{"formula": "potassium hexafluoroiodate(V)", "sg": "R-3", "xc": "r²SCAN+D3(BJ)-ATM", "unit cell volume (hexagonal axes, 24 atoms) [Å³]": 366.6}
{"formula": "In3GaSb2As2", "sg": "Amm2", "xc": "r²SCAN", "unit cell volume [Å³]": 510.2, "number of formula units Z": 2}
{"formula": "CdAgLiO₂", "sg": "C2/m", "xc": "r²SCAN+rVV10", "unit cell volume [Å³]": 254.4, "number of formula units Z": 4, "volume per atom [Å³]": 12.72}
{"formula": "lanthanum trichloride", "sg": "Fm-3m", "xc": "PET-OMat-S (machine-learned potential)", "unit cell volume (16 atoms) [Å³]": 362.1, "volume per atom [Å³]": 22.63}